Calculated properties

When WMo2 [#139] is calculated with r²SCAN, the lowest q = 0 optical phonon frequency ν_opt (minus sign if imaginary) is 161.3 cm^-1.
We ran revPBE on L10 VIr (+1.5% biaxial strain in the (001) plane) and found that its lowest q = 0 optical phonon frequency ν_opt (minus sign if imaginary) is 151.1 cm^-1.
When AlB2-type YB2 [P6/mmm] (+1.5% biaxial strain in the (10-10) plane) is calculated with r²SCAN, the lowest q = 0 optical phonon frequency ν_opt (minus sign if imaginary) is 334.7 cm^-1, the electron-phonon mass enhancement parameter λ is 0.434 and the electron MFP at room temperature is 8.992 nm.
We ran GGA-PBEsol on full-Heusler HfRh2In and found that its lowest q = 0 optical phonon frequency ν_opt (minus sign if imaginary) is 143.8 cm^-1.
We ran SevenNet-0 (machine-learned potential) on HfNbB2 [#166] (on the lattice of HfNbC2) and found that its lowest q = 0 optical phonon frequency ν_opt (minus sign if imaginary) is 156.9 cm^-1.
We ran rev-vdW-DF2 on 2H-MoSSe [#186] (-1% biaxial strain in the (0001) plane) and found that its lowest q = 0 optical phonon frequency ν_opt (minus sign if imaginary) is 29.56 cm^-1, its average κ_L at room temperature is 41.20 W/(m K), its phonon thermal conductivity perpendicular to the c-axis at room temperature is 60.15 W/(m K), its κ_L,c(300 K) is 3.295 W/(m K) and its isotropic average of the lattice thermal conductivity tensor at room temperature in the absence of isotopic disorder is 46.81 W/(m K).
When Ag2ZnGe [F-43m] is calculated with GGA-PBEsol, the lowest q = 0 optical phonon frequency ν_opt (minus sign if imaginary) is 75.43 cm^-1.
We ran GGA-PBEsol on TiTaB2 [#123] and found that its lowest q = 0 optical phonon frequency ν_opt (minus sign if imaginary) is 201.2 cm^-1, its phonon-induced electrical resistivity parallel to the basal plane at room temperature is 6.275 μΩ·cm, its phonon-limited resistivity along the c axis at room temperature is 6.129 μΩ·cm, its electron-phonon mass enhancement parameter λ is 0.275 and its electron MFP at room temperature is 15.86 nm.
We ran GGA-PBEsol on HfSiC2 [P3m1] and found that its lowest q = 0 optical phonon frequency ν_opt (minus sign if imaginary) is 160.9 cm^-1, its average high-frequency dielectric constant is 11.86 and its n_avg (long-wavelength limit, mean over directions) is 3.443.
We ran GGA-PBEsol on Ag2CuTi [#156] and found that its lowest q = 0 optical phonon frequency ν_opt (minus sign if imaginary) is 55.06 cm^-1.
When GaAl2N3 [#164] is calculated with GGA-PBEsol, the lowest q = 0 optical phonon frequency ν_opt (minus sign if imaginary) is 168.2 cm^-1.
We ran RPBE on ZnGeN2 [#166] and found that its lowest q = 0 optical phonon frequency ν_opt (minus sign if imaginary) is 73.64 cm^-1.
When Ti4Mo2CN [#164] is calculated with SevenNet-0 (machine-learned potential) (remark: doubtful: it relaxed to a cell whose proportions differ from the given one's by over 8%), the lowest q = 0 optical phonon frequency ν_opt (minus sign if imaginary) is 55.06 cm^-1.
Measurements on unstrained ZnSe (F-43m) find a thermal conductivity of 18 W/(m K) (300 K, CVD material). Measurements on unstrained ZnSe (sphalerite, F-43m) find a thermal conductivity of 19 W/(m K). When zinc blende ZnSe [#216] (+1.6% biaxial strain in the (001) plane) is calculated with GGA-PBEsol, the lowest q = 0 optical phonon frequency ν_opt (minus sign if imaginary) is 203.4 cm^-1, the average κ_L at room temperature is 17.89 W/(m K), the phonon thermal conductivity perpendicular to the c-axis at room temperature is 18.23 W/(m K), the κ_L,c(300 K) is 17.22 W/(m K) and the isotropic average of the lattice thermal conductivity tensor at room temperature in the absence of isotopic disorder is 18.83 W/(m K).
We ran r²SCAN on Ti3Ni2 [#164] (remark: doubtful) and found that its lowest q = 0 optical phonon frequency ν_opt (minus sign if imaginary) is 168.0 cm^-1.
We ran r²SCAN on ordered Ta0.4Nb0.6 [#166] and found that its lowest q = 0 optical phonon frequency ν_opt (minus sign if imaginary) is 109.4 cm^-1.